{"formula": "tetragonal HgZnPb2Bi4", "sg": "I-4, No. 82", "xc": "HSE12s", "cell volume [Å³]": 607.3, "number of formula units Z": 2, "volume per atom [Å³]": 37.95}
{"formula": "MnIrCl6", "sg": "C2", "xc": "rev-vdW-DF2", "cell volume [Å³]": 356.6, "number of atoms in the cell": 16}
{"formula": "tetragonal LiAuCl2", "sg": "P4/mmm, No. 123", "xc": "PET-OMat-S (machine-learned potential)", "cell volume [Å³]": 75.75, "number of atoms in the cell": 4}
{"formula": "trigonal Zr5TaC4", "sg": "P3m1, No. 156", "xc": "GGA-PBE", "cell volume [Å³]": 154.8, "number of formula units Z": 1}
{"formula": "rhombohedral Ga2NAs", "sg": "R3m, No. 160", "xc": "r²SCAN", "cell volume (hexagonal axes) [Å³]": 201.4, "number of formula units Z": 3}
{"formula": "KNbN2", "sg": "R-3m", "xc": "r2SCAN+rVV10", "cell volume (hexagonal axes) [Å³]": 163.0, "number of atoms in the cell": 12}
{"formula": "orthorhombic ordered Sn0.5Ge0.5", "sg": "Fmmm, No. 69", "xc": "GGA-PBEsol", "cell volume (16 atoms) [Å³]": 372.3}
{"formula": "chalcopyrite MgSiAs2", "xc": "SevenNet-0 (machine-learned potential)", "cell volume (16 atoms) [Å³]": 386.2, "volume per atom [Å³]": 24.13}
{"formula": "orthorhombic LiGaO2", "sg": "Cmmm, No. 65", "xc": "vdW-DF-cx", "cell volume (16 atoms) [Å³]": 184.0, "volume per atom [Å³]": 11.50}
{"formula": "tetragonal ZrIr2Li", "sg": "P4/mmm, No. 123", "xc": "MACE-MPA-0 (machine-learned potential)", "cell volume (Z = 1) [Å³]": 61.51, "volume per atom [Å³]": 15.38}
{"formula": "CuAu-ordered Ga2SbAs", "sg": "P-4m2", "xc": "LDA", "cell volume [Å³]": 99.30, "number of formula units Z": 1, "volume per atom [Å³]": 24.83}
{"formula": "L12-ordered AgAu3", "xc": "GGA-PBE", "cell volume [Å³]": 71.38, "number of atoms in the cell": 4}